formula; space group; case; measured; method; remark; result
PrNaO2; I4_1/amd; Eu incorporated on the Pr sublattice; -; r2SCAN with HSE06 band edges; 4f levels left out; "E(0/+) - E_VBM 0.86 eV; donor ionization energy (0/+) 3.87 eV; acceptor ionization energy (-/0) 3.58 eV; E_CBM - E(-/0) 1.16 eV"
Ta2NiSe7; C2/m; -; -; Meep, on r2SCAN+rVV10; -; "WGP extinction ratio at 365 nm 20.5 dB; wire-grid polarizer transmittance at 365 nm 68 %"
TiNb5N6; P-62m; -; -; r2SCAN; -; DOS near EF (about ±0.4 eV) 0.290 states/eV per atom
Pd4Zr3As4; Pm; valence-band holes; -; HSE06+SOC; -; "highest power factor normalised by the relaxation time at 300 K 1.4 ×10¹⁰ W/(m K² s); highest power factor normalised by the relaxation time at 600 K 2.7 ×10¹⁰ W/(m K² s); highest power factor normalised by the relaxation time at 900 K 3.5 ×10¹⁰ W/(m K² s)"
ZrGeTe4; Cmc2_1; -; -; r2SCAN+rVV10; -; bulk modulus 28 GPa
Na2Si3O7; C2/c; -; -; r2SCAN; -; E_form -2.74 eV atom⁻¹
film of silver aluminum sulfide (103) on copper indium sulfide (103); -; -; -; r2SCAN+rVV10; -; "ideal work of separation 1.78 J m-2; d_min across the interface 2.27 angstrom; potential energy step across the interfacial dipole layer 0.66 eV"
Bi6ZnO15P2; C2; N incorporated on the O sublattice, 4c site (0.18, 0.69, 0.85), most favorable growth conditions for this defect; -; r2SCAN with HSE06 band edges; -; "ΔEf(q = +1) with the Fermi energy at the VBM 2.88 eV; ΔEf(q = 0) with the Fermi energy at the VBM 3.43 eV; ΔEf(q = -1) with the Fermi energy at the VBM 4.85 eV"
TiInCuSe3; Cmcm; -; -; r2SCAN; -; "mean Bader atomic volume of copper 12.7 Å³; mean Bader atomic volume of indium 24.9 Å³; mean Bader atomic volume of titanium 10.1 Å³; mean Bader atomic volume of selenium 27.3 Å³"
LaRhS3; Pnma; -; -; r2SCAN; -; "ratio of bulk modulus to shear modulus 2.15; speed of sound (longitudinal) 5.30 km/s; shear wave velocity 2.84 km/s; mean sound velocity vm 3.17 km/s; θD 351 K; κ_min 0.84 W/m·K"
MnTlCs2Cl6; Fm-3m; -; -; PET-OMat-S (machine-learned potential); -; "vL (polycrystal) 2.588 km/s; transverse sound velocity vt of the polycrystalline aggregate 1.200 km/s; ΘD (elastic) 126.7 K"
InAs; -; -; formation enthalpy -58.6 kJ/mol (298 K); r2SCAN+rVV10; -; E_form -0.36 eV atom⁻¹
Ga4Ti2Lu; I4/mmm; +3.6% [001] uniaxial strain; -; vdW-DF-cx; -; DOS near EF (about ±0.2 eV) 0.873 states/eV per atom
SiC2N4; Pn-3m; -; -; evGW@r2SCAN; -; median photon energy of the optical transitions 10.46 eV
C14H12N4PbS2 (100); Pc; terminated by S (out of HS) over half a layer of C, N and Pb and, on the other side, terminated by H over half a layer of C, N, H (out of HS) and C; -; r2SCAN+rVV10; -; "avg. surface energy γs 0.22 J m-2; ESS − EV (filled surface states) 0.20 eV; mean surface stress (fxx + fyy)/2 (tension positive) 0.0 N/m"
NpY3Cs4Te8; R-3m; -; -; r2SCAN+rVV10; -; "5p-projected electron count per Cs site in the occupied bands 6.0; normalized first moment of the occupied Cs 5p projected density of states about the VBM -9.24 eV; 4d-projected electron count per Y site in the occupied bands 1.8; 6d-projected electron count per Np site in the occupied bands 2.0; 5f-projected electron count per Np site in the occupied bands 4.2; normalized first moment of the occupied Np 5f projected density of states about the VBM -0.56 eV"
CuSn(PO4)2; P21/m; -; -; r2SCAN; -; "energy above hull (E_hull) 30 meV atom⁻¹; cohesion energy 5.03 eV atom⁻¹; mass density 4.27 g/cc; formation energy per atom including spin-orbit coupling -1.969 eV atom⁻¹"
Ga2SiS; I-42d; -; -; r2SCAN; -; "vibrational free energy at 50 K 41 meV atom⁻¹; vibrational free energy at 100 K 38 meV atom⁻¹; vibrational free energy at 200 K 23 meV atom⁻¹; vibrational free energy at 298 K -2 meV atom⁻¹; vibrational free energy at 600 K -120 meV atom⁻¹; vibrational free energy at 1000 K -334 meV atom⁻¹"
BaDy2PdO5; P4/mbm; -; -; r2SCAN; -; "second-order elastic constant C11 224 GPa; second-order elastic constant C12 124 GPa; second-order elastic constant C13 89.3 GPa; second-order elastic constant C33 302 GPa; second-order elastic constant C44 67.2 GPa; second-order elastic constant C66 84.1 GPa"
non-crystalline O60La40; -; Mn incorporated on the La site; -; HSE06; "this method failed its lab check; a learned potential made the glass"; "σ of ε(+2/+1) − E_VBM over sites 0.53 eV; σ of ε(+1/0) − E_VBM over sites 0.41 eV; σ of ε(0/-1) − E_VBM over sites 0.25 eV; σ of ε(+2/0) − E_VBM over sites 0.09 eV"
V2CrAg2S6; C2/m; -; -; r2SCAN; -; E_form -0.83 eV atom⁻¹
Sn6CaSr2; C2/m; -; -; r2SCAN; -; "shear modulus G 13.5 GPa; tensile modulus 36.2 GPa; Poisson ratio (ν) 0.34; mass density 5.51 g/cc; B 36.8 GPa; universal anisotropy index A^U 0.99"
Pd7GeAs2; I4/mmm; -; -; r2SCAN; -; "unscreened Drude plasma frequency ħω_p 3.82 eV; minimum Drude plasma frequency over polarization directions 3.67 eV; −ε1/ε2 at 633 nm 0.33; solar absorptivity of the opaque material 38 %; luminous transmittance of a 10 nm thick film 25 %; spectral width of the indefinite-permittivity range 0.00 eV"
Mn2IrS4; P4122; -; -; r2SCAN shifted to the HSE06 gap; -; "long-wavelength limit of the optical refractive index n∞ 3.54; ε_inf 12.5; index of refraction n for 589 nm light 3.65; birefringence in the long-wavelength limit 0.042; Δn at 589 nm 0.206; absorption threshold for vertical transitions at α = 1 μm⁻¹ 0.91 eV"